Calculated properties

We ran r2SCAN meta-GGA on CuBe2AlTe4 in I-4 and found that its ion-clamped dielectric constant is 7.63.